Y2Ni2Zn3 intermetallic [C2/m, No. 12] | r²SCAN | (ρλ)_max (worst transport axis) 23.4 ×10⁻¹⁶ Ω m²
Sc2NiP2 (scandium nickel phosphide) [P63/mmc, No. 194] | r²SCAN | (ρλ)_max (worst transport axis) 59.3 ×10⁻¹⁶ Ω m²
Y4IrSi3 (yttrium iridium silicide) [Pmm2, No. 25] | r²SCAN | (ρλ)_max (worst transport axis) 51.3 ×10⁻¹⁶ Ω m² | spin polarisation of the current 13 %
ScTi3 intermetallic [Pmmn, No. 59] | r²SCAN | (ρλ)_max (worst transport axis) 19.7 ×10⁻¹⁶ Ω m²
Fe2Co intermetallic [C2/m, No. 12] | r²SCAN | (ρλ)_max (worst transport axis) 11.3 ×10⁻¹⁶ Ω m² | spin polarisation of the current 73 %
BaPd12B6 [R-3m] | r²SCAN | (ρλ)_max (worst transport axis) 22.0 ×10⁻¹⁶ Ω m²
Ca2Pd12Si7 (calcium palladium silicide) [P-3, No. 147] | r²SCAN | (ρλ)_max (worst transport axis) 36.3 ×10⁻¹⁶ Ω m²
TiIrGe (titanium iridium germanide) [P-62c, No. 190] | r²SCAN | (ρλ)_max (worst transport axis) 50.2 ×10⁻¹⁶ Ω m²